DFT results

barium vanadium cobalt phosphide BaVCoP<sub>2</sub> (#119), at 1.5 GPa by PBEsol+DMFT => highest long-lived on-site d-electron moment in the paramagnetic (PM) phase 0.648 μB, largest instantaneous d-shell magnetic moment 1.966 μB, quasiparticle mass renormalization 1.605